compound, space group, case, method, phonon frequency below which 50% of the heat is carried for a grain size of 100 nm [cm⁻¹], phonon frequency below which 90% of the heat is carried for a grain size of 100 nm [cm⁻¹]
MnTiO₄, "P2₁/c, no. 14", at T = 300 K, r²SCAN+U, 162, 317
BaSiAs2, I-42d, at 300 K, r²SCAN+rVV10, 63, 155
Mg₃As₂, "Ia3̄, no. 206", at T = 600 K, r2SCAN, 52, 118
Cu2Al6O5(BO3)4, Cm, at 300 K, r2SCAN, 98, 501
Zn3Sn2O7, Cmc21, at 600 K, r2SCAN, 67, 236
ordered Sr₀.₂₅Ca₀.₇₅Se, "Cmmm, no. 65", at T = 300 K, r²SCAN+rVV10, 84, 140
ZnFe(PO₄)₂, "P2₁/m, no. 11", at T = 600 K, r²SCAN+U, 62, 215
tetragonal BaWO₄, -, at T = 600 K, r2SCAN, 47, 276